DFT results

## IrNiCr in Imm2, orthorhombic
r²SCAN results
mean spins within spheres (Cr): 2.22 μB